Ta2VO6 (P42/mnm); r2SCAN+U; formation enthalpy -3.03 eV atom⁻¹
Mg2PbHg4Te7 (R3m); HSE06; formation enthalpy -0.48 eV atom⁻¹
Mn3Pd12Ge (P4/mmm); r2SCAN; formation enthalpy -0.35 eV atom⁻¹
rhombohedral Mg$_2$AlGa$_3$O$_8$ (R$\bar{3}$m, No. 166); PBEsol; formation enthalpy -2.41 eV atom⁻¹
TaW5Mo (Fmm2); GAM (remark: doubtful: it includes the strain energy of another functional's geometry); formation enthalpy -0.02 eV atom⁻¹
tetragonal TiZr$_5$N$_6$ (P4/mmm, No. 123); LDA; formation enthalpy -2.15 eV atom⁻¹
tetragonal La$_2$Pt$_4$CuAs$_3$ (P$\bar{4}$m2, No. 115); r2SCAN; formation enthalpy -0.96 eV atom⁻¹
CeNpBr6 (C2/m); r2SCAN+rVV10; formation enthalpy -1.97 eV atom⁻¹
orthorhombic Sr$_2$Y$_2$O$_5$ (Cmcm, No. 63); r2SCAN; formation enthalpy -3.44 eV atom⁻¹
Ba2TiGe2O8 (Cmm2); RPBE; formation enthalpy -2.33 eV atom⁻¹
monoclinic Ta$_{10}$AgAu (C2/m, No. 12); MACE-MPA-0 (machine-learned potential); formation enthalpy 0.08 eV atom⁻¹
rhombohedral Co$_2$AuSn$_4$ (R$\bar{3}$m, No. 166); PET-OMat-S (machine-learned potential); formation enthalpy -0.11 eV atom⁻¹
monoclinic SrFe$_2$SiO$_5$ (C2/c, No. 15); r2SCAN+U; formation enthalpy -2.40 eV atom⁻¹
orthorhombic CsRbMnF$_5$ (Pmmm, No. 47); PBEsol; formation enthalpy -2.70 eV atom⁻¹
GaSeCl (Pmmn); r2SCAN+D3(BJ); formation enthalpy -0.84 eV atom⁻¹
tetragonal Mg$_4$Ru$_2$CuAg (P4/mmm, No. 123), SL with (m, n) = (1, 1); rMS-RPBEl (remark: doubtful: it includes the strain energy of another functional's geometry); formation enthalpy 0.01 eV atom⁻¹
monoclinic KAgCd$_2$Cl$_6$ (C2/c, No. 15); r2SCAN+rVV10; formation enthalpy -1.37 eV atom⁻¹
monoclinic Li$_2$MnScSe$_4$ (P2/m, No. 10); r2SCAN; formation enthalpy -1.41 eV atom⁻¹
Zn2Cd2S3Se (Pmm2); PET-OMat-S (machine-learned potential); formation enthalpy -0.70 eV atom⁻¹
rhombohedral AgCoBr$_3$ (R3c, No. 161); r2SCAN+rVV10; formation enthalpy -0.49 eV atom⁻¹
Al5AsSb4 (I-4m2); PBEsol; formation enthalpy -0.16 eV atom⁻¹
trigonal Ti$_3$Nb$_3$C$_4$Si$_2$ (P3m1, No. 156); HSE06 (remark: doubtful: it includes the strain energy of another functional's geometry); formation enthalpy -0.84 eV atom⁻¹
C30H41KO6Si (R3m); r2SCAN+rVV10; formation enthalpy -0.18 eV atom⁻¹
orthorhombic Cs$_4$Cl$_3$F (Cmmm, No. 65); r2SCAN+rVV10; formation enthalpy -2.42 eV atom⁻¹
orthorhombic Ti$_2$CdAu (Pmm2, No. 25), SL with (m, n) = (3, 3); rMS-RPBEl (remark: doubtful: it includes the strain energy of another functional's geometry); formation enthalpy -0.27 eV atom⁻¹
cubic yttrium sesquisulfide (Y$_2$S$_3$) (Ia$\bar{3}$, No. 206); r2SCAN+rVV10; formation enthalpy -2.42 eV atom⁻¹ [experiment: Y2S3 (P21/m): formation enthalpy -1180 kJ/mol (298 K)]
lawrencite (iron(II) chloride) (R$\bar{3}$m, No. 166); HSE06; formation enthalpy -1.31 eV atom⁻¹ [experiment: formation enthalpy -342 kJ/mol, or -1.18 eV/atom (298 K)]
rhombohedral HgGa$_4$As$_4$S (R3m, No. 160); r2SCAN; formation enthalpy -0.43 eV atom⁻¹
rhombohedral KNa$_2$TlCl$_6$ (R3, No. 146); r2SCAN+rVV10; formation enthalpy -1.69 eV atom⁻¹
V4MoSn (P4/mmm); r2SCAN; formation enthalpy -0.05 eV atom⁻¹
TlHgGaCl4 (C2/m); r2SCAN+rVV10; formation enthalpy -1.12 eV atom⁻¹
cubic RbKZnTe (F$\bar{4}$3m, No. 216); PBEsol; formation enthalpy -0.46 eV atom⁻¹